First-principles data

Cd2V2O7 (P-1) was studied in r²SCAN shifted to the HSE06 gap, where its index of refraction at 589 nm for light polarized 16° from the c-axis equals 2.13, its refractive index at 589 nm nearly parallel to a* equals 2.23 and its index of refraction at 9° to the b-axis for a wavelength of 589 nm equals 2.25.
Within r2SCAN meta-GGA, AgPdO(PO$_{4}$) (#2) is found to have a net magnetization of 0.00 μ_B/atom.
Within r²SCAN+rVV10, Cs$_{5}$U$_{2}$S$_{4}$ICl$_{8}$ (#71) is found to have an energy above hull (E$_{hull}$) of 0.0 meV per atom, an E$_{coh}$ per atom of 4.03 eV per atom and a mass density of 4.15 g/cm^3.
MoO$_{3}$-II (#11) (600 K) was studied in r²SCAN+rVV10, where its wavenumber below which vibrational modes carry 50% of the heat current equals 98 1/cm and its wavenumber below which vibrational modes carry 90% of the heat current equals 824 1/cm.
Within DFT-LDA, LiTaRhTl (#216) is found to have a hole conductivity effective mass (directional harmonic mean) of 0.380 mₑ.
Within GFN1-xTB (tight binding), Nb$_{11}$W (#71) (external pressure of 20 GPa) is found to have a cell volume per atom of 16.6 Å^3/atom.
Within r²SCAN with HSE06 band edges, interstitial Mo in α-Bi$_{2}$Mo$_{3}$O$_{12}$ (defect formation energy minimized over growth conditions) (remark: further charges may be stable) is found to have a defect formation energy at the valence band maximum (q = +6) of -9.37 eV, a defect formation energy at the valence band maximum (q = +5) of -7.91 eV, a defect formation energy at the valence band maximum (q = +4) of -5.58 eV, a defect formation energy at the valence band maximum (q = +3) of -3.32 eV and a defect formation energy at the valence band maximum (q = +1) of 2.24 eV.
Within HSE06 hybrid DFT, CdFe$_{2}$Te$_{4}$ (#7) is found to have a theoretical smallest direct gap of 1.29 eV and a theoretical band gap including spin-orbit coupling of 1.02 eV.